rubidium gallium hydride (RbGaH2) [#62], T = 300 K by r2SCAN => median vg of heat-carrying phonons along the direction of lowest κ 1.2 km s⁻¹, median relaxation time τ of the heat carriers in the most thermally resistive direction 9.7 ps
CuP4Se4I [Cmce], at 300 K by r2SCAN+rVV10 => median vg of heat-carrying phonons along the direction of lowest κ 1.0 km s⁻¹, median relaxation time τ of the heat carriers in the most thermally resistive direction 19 ps
copper nickel oxide (Cu2NiO2) [#15], T = 300 K by r2SCAN+U => median vg of heat-carrying phonons along the direction of lowest κ 1.2 km s⁻¹, median relaxation time τ of the heat carriers in the most thermally resistive direction 7.4 ps
TmBi2O4I [P4/mmm], at 600 K by r2SCAN => median vg of heat-carrying phonons along the direction of lowest κ 1.6 km s⁻¹, median relaxation time τ of the heat carriers in the most thermally resistive direction 19 ps
platinum telluride (PtTe) [#166], T = 300 K by r2SCAN+rVV10 => κ-weighted median phonon group velocity for transport along the most conductive direction 1.3 km s⁻¹, median phonon scattering time for heat-carrying modes in the direction of best heat conduction 43 ps
ZrSeS [P3m1], at 600 K by r2SCAN+rVV10 => κ-weighted median phonon group velocity for transport along the most conductive direction 2.5 km s⁻¹, median phonon scattering time for heat-carrying modes in the direction of best heat conduction 7.2 ps
CaRh2O4 [Pnma], at 300 K by r2SCAN => κ-weighted median phonon group velocity for transport along the most conductive direction 2.9 km s⁻¹, median phonon scattering time for heat-carrying modes in the direction of best heat conduction 7.7 ps
barium yttrium copper sulfide (Ba2YCu5S6) [#12], T = 300 K by r2SCAN => median vg of heat-carrying phonons along the direction of lowest κ 1.5 km s⁻¹, median relaxation time τ of the heat carriers in the most thermally resistive direction 11 ps
calcium indium telluride (CaIn2Te4) [#97], T = 300 K by r2SCAN+rVV10 => κ-weighted median phonon group velocity for transport along the most conductive direction 1.3 km s⁻¹, median phonon scattering time for heat-carrying modes in the direction of best heat conduction 2.9 ps
bismuth ruthenium oxide (BiRuO4) [#7], T = 300 K by r2SCAN => median vg of heat-carrying phonons along the direction of lowest κ 1.2 km s⁻¹, median relaxation time τ of the heat carriers in the most thermally resistive direction 4.4 ps
Mo1 O5 S1 [#2], T = 300 K by r2SCAN+U => median vg of heat-carrying phonons along the direction of lowest κ 1.8 km s⁻¹
I1 K1 Ni1 O6 [#149], T = 600 K by r2SCAN => κ-weighted median phonon group velocity for transport along the most conductive direction 2.5 km s⁻¹, median phonon scattering time for heat-carrying modes in the direction of best heat conduction 3.7 ps
Ge1 Se1 Te1 [#12], T = 300 K by r2SCAN+rVV10 => κ-weighted median phonon group velocity for transport along the most conductive direction 2.2 km s⁻¹, median phonon scattering time for heat-carrying modes in the direction of best heat conduction 3.6 ps
YbBi2O4Br [P4/mmm], at 600 K by r2SCAN => κ-weighted median phonon group velocity for transport along the most conductive direction 2.0 km s⁻¹, median phonon scattering time for heat-carrying modes in the direction of best heat conduction 5.9 ps
Cl2 La1 O2 U1 [#99], T = 600 K by r2SCAN+U => κ-weighted median phonon group velocity for transport along the most conductive direction 2.1 km s⁻¹, median phonon scattering time for heat-carrying modes in the direction of best heat conduction 2.0 ps
copper hafnium telluride (Cu2HfTe3) [#12], T = 600 K by r2SCAN => κ-weighted median phonon group velocity for transport along the most conductive direction 1.4 km s⁻¹, median phonon scattering time for heat-carrying modes in the direction of best heat conduction 9.5 ps